compound  symmetry  case  method  calculated band gap [eV]  measured
Al2CoMn  -  thin film exposing the (110) face, around 8 Å in thickness  r2SCAN  0.00  -
rock-salt cadmium telluride  Fm-3m, No. 225  -  r²SCAN+rVV10  0.00  CdTe (zincblende, F-43m): band gap = 1.49 eV (298 K, direct)
NiTa2  P6222, No. 180  -  PBE  0.00  NiTa2 (C16, I4/mcm): band gap = 0 eV (a metal, no gap)
wurtzite gallium arsenide  -  -  DD-RSH-CAM with spin-orbit coupling  1.45  GaAs (phase not stated): band gap = 1.4 eV (direct, absorption edge)
C15 HfW2  Fd-3m  -  TPSS  0.00  -
LuPt2  Fd-3m  -  r2SCAN  0.00  -
KSb3O4Cl2  Amm2, No. 38  -  HSE06  2.99  -
SrSiO3  Pm-3m  -  HSE06  4.73  -
Ba2ZnO2Br2  C2/m  -  DD-r²SCANH with spin-orbit coupling  6.56  -
BeZnSi2O6  R-3, No. 148  -  HSE06  6.07  -
La5TlTe8  I-4, No. 82  -  HSE06  1.64  -
TiMoN  I41md  on the lattice of TiMoC  PBE  0.00  -